Calculations on CaPtCl6 (space group C2/c) with HSE06 yield a calculated smallest direct band-gap energy Eg,dir of 3.28 eV, a calculated energy gap including spin-orbit interaction of 3.30 eV and a calculated minimum direct band gap with spin-orbit coupling of 3.30 eV.

Calculations on O3PdTe (space group C2/m, #12) with HSE06 yield a calculated smallest direct band-gap energy Eg,dir of 1.76 eV, a calculated energy gap including spin-orbit interaction of 1.76 eV and a calculated minimum direct band gap with spin-orbit coupling of 1.76 eV.

With HSE06, we obtain for In3Ir5S12 (space group Cc, #9) a calculated smallest direct band-gap energy Eg,dir of 1.53 eV.

Calculations on Sm3Cu3Sb4 (space group I-43d) with r2SCAN (remark: 4f levels left out) yield a calculated smallest direct band-gap energy Eg,dir of 0.42 eV, a calculated energy gap including spin-orbit interaction of 0.25 eV and a calculated minimum direct band gap with spin-orbit coupling of 0.34 eV.